First-principles data

Compound; Space group; Case; Theory; Remark; Result; lab value
hexagonal Cu3Zn; No. 194; -; DFT (r2SCAN); -; "modulus of the zinc nuclear quadrupole coupling e²Qq/h 0.459 MHz; max. NQR freq. (Zn) 0.138 MHz"; -
triclinic TeSe3O; No. 1; electron carriers; HSE06 + spin-orbit coupling; -; "maximum S²σ/τ at 300 K 14 ×10¹⁰ W/(m K² s); maximum S²σ/τ at 600 K 25 ×10¹⁰ W/(m K² s); maximum S²σ/τ at 900 K 27 ×10¹⁰ W/(m K² s)"; -
tetragonal Fe2CoNiPd4P4; No. 121; -; DFT (PBEsol); -; frequency of the lowest Γ-point optical mode (negative values denote imaginary frequencies) 66.51 1/cm; -
tetragonal Y2VO4(PO4); No. 119; -; r2SCAN shifted to the HSE06 gap; -; "refractive index n (λ → ∞) 1.88; high-frequency dielectric constant ε∞ 3.54; n(589 nm) 1.92; birefringence Δn at long wavelengths 0.134; birefringence value (Δn) at λ = 589 nm 0.145; reciprocal dispersive power 37"; -
CsMn2TlSb2; P4mm; -; r2SCAN+rVV10; -; calculated band gap 0.23 eV; -
tetragonal Li2MgGeTe4(1 0 0) surface; No. 82; -; DFT (r2SCAN); -; surface ionization potential 5.53 eV; -
rhombohedral BaTiO3; No. 160; Cu_Ti center, in the growth that favours it most; r2SCAN with HSE06 band edges; further charges may be stable; midgap formation energy 0.22 eV; -
Sr2PdH4; Pnma; -; DFT (r2SCAN); -; "Sr root mean square displacement (1D RMSD) at 298 K 0.102 angstrom; Pd root mean square displacement (1D RMSD) at 298 K 0.100 angstrom; H root mean square displacement (1D RMSD) at 298 K 0.194 angstrom"; -
tetragonal Ti8AlC4; No. 87; -; DFT (r2SCAN); -; "elastic shear modulus 73 GPa; Young's modulus 190 GPa"; -
trigonal BaTa2O6; No. 162; -; BLYP; -; volume per atom 16.6 Å3/atom; -
tetragonal Li2MnTiO4; No. 91; -; r2SCANh; -; "largest atomic magnetic moment 4.12 μ_B; μ0M 0.00 T; energy gain of the FM state over the most stable alternative spin configuration -45 meV per magnetic atom"; -
orthorhombic CaYAu2Ga4; No. 38; -; PET-MAD-S 1.6 (machine-learned potential); without LO-TO splitting; maximum zone-center phonon frequency (no LO-TO splitting) 217 1/cm; -
Pt4Sb3As; P-6m2; -; DFT (r2SCAN); -; volume per atom 20.2 Å3/atom; -
Hf3AuC2; P63/mmc; -; DFT (r2SCAN); -; "interband imaginary permittivity ε″ at 0.5 eV 34; interband imaginary permittivity ε″ at 0.75 eV 35; interband imaginary permittivity ε″ at 1 eV 27; interband imaginary permittivity ε″ at 1.25 eV 21; interband imaginary permittivity ε″ at 1.5 eV 23; interband imaginary permittivity ε″ at 2 eV 21"; -
NiWO4; P2/c; -; vdW-DF2; -; calculated band gap 0.77 eV; band gap = 2.97 eV (wolframite)
a-Zn0.62Ga0.17Si0.12In0.09Ox; -; -; r2SCAN+rVV10; a learned potential made the glass; "harmonic phonon specific heat at 100 K 0.226 J/(g K); harmonic phonon specific heat at 150 K 0.323 J/(g K); harmonic phonon specific heat at 200 K 0.397 J/(g K); harmonic phonon specific heat at 250 K 0.453 J/(g K); harmonic phonon specific heat at 300 K 0.494 J/(g K); harmonic phonon specific heat at 400 K 0.548 J/(g K)"; -